Simulation summary

Compound & Symmetry & Theory & Remark & TO phonon frequency at Γ [cm⁻¹] & experimental value \\
\hline
copper(I) nitride (Cu$_3$N) & Pm-3m & BEEF-vdW & the highest polar mode's & 601 & - \\
NdGaO3 & Pnma & r2SCAN & the highest polar mode's & 597 & - \\
1T-ZrS2 & P-3m1 & PBE+D3 & the highest polar mode's & 323 & - \\
rock-salt rubidium iodide & - & rVV10 & - & 82.8 & zone-centre TO phonon 74.6 cm⁻¹ (infrared absorption maximum) \\